Calculated properties

rhombohedral NaAsF6 in R-3; r2SCAN + SOC; spin splitting of the valence band 0.00 meV; coefficient α of the SOC-induced valence-band spin splitting 0.00 eV Å; energy separation of the spin-split conduction bands 0.00 meV; CB spin-splitting coefficient α 0.00 eV Å
Yb-Sn compound Yb2Sn in P6_3/mmc, #194, (0001) facet, outermost layer a half layer of Yb, subsurface YbSn; r2SCAN; isotropic part of the surface stress tensor (positive for tension) 0.3 N/m
CrTa2SeS5 in Cm, #8; r2SCAN+rVV10; layer exfoliation energy 21.3 meV/Å²; E_exfoliation 67 meV/atom; exfoliation energy from a more stable stacking 21.6 meV/Å²; single-layer electronic density of states at the Fermi energy 0.41 per eV per atom
Zr-Nb-Au compound Zr6NbAu5 in Cmmm, #65; r2SCAN; average Zr Bader charge 1.44 e; average Nb Bader charge -0.47 e; average Au Bader charge -1.64 e
HfZr3SeTe7 in Pm, #6; r2SCAN+D3(BJ); lowest zone-centre optic mode frequency (negative when imaginary) 22.64 cm^-1
C10H11N3O3 in Cc, #9; r2SCAN+rVV10; second-order elastic constant C11 15.6 GPa; second-order elastic constant C12 10.7 GPa; second-order elastic constant C13 5.8 GPa; second-order elastic constant C22 52.4 GPa; second-order elastic constant C23 14.0 GPa; second-order elastic constant C33 30.7 GPa
K3CeDy3S8 (potassium cerium dysprosium sulfide) in R-3m, #166; r2SCAN+rVV10 (remark: 4f levels left out); calculated minimum direct energy gap 1.46 eV
Al3P2As in P63mc; vdW-DF2; ΔEf -0.8 eV atom⁻¹
Ba2SeS in R-3m, #166, nitrogen-on-sulfur substitution, at the allowed chemical potentials that minimize its formation energy; r2SCAN+rVV10 with HSE06 band edges; formation energy E_f of the defect with charge +2 for a Fermi level at the top of the valence band 0.00 eV; formation energy E_f of the defect with charge 0 for a Fermi level at the top of the valence band 1.66 eV; formation energy E_f of the defect with charge -1 for a Fermi level at the top of the valence band 3.48 eV
brannerite-type MgV2O6, p-type transport; HSE06 + SOC; highest power factor normalised by the relaxation time at 300 K 24 ×10¹⁰ W/(m K² s); highest power factor normalised by the relaxation time at 600 K 45 ×10¹⁰ W/(m K² s); highest power factor normalised by the relaxation time at 900 K 53 ×10¹⁰ W/(m K² s)
Cu2MgSiTe4 in Pmn2_1, #31, interstitial hydrogen atom; the study of a defect (r2SCAN+rVV10, against HSE06's band edges); defect formation energy E_f (EF at midgap, most favorable chemical potentials) 0.96 eV
ZnFeCrO4 in Imma, at 300 K; r2SCAN+U; lattice thermal conductivity 27 W m-1 K-1; isotopically pure lattice thermal conductivity 27 W m-1 K-1; polycrystalline lattice thermal conductivity (100 nm grain size) 10 W m-1 K-1; thermal diffusivity due to phonons 9.0 mm²/s; isochoric heat capacity Cv 2.96 MJ/(m³ K); Cv-weighted anharmonic phonon linewidth as % of frequency 1.1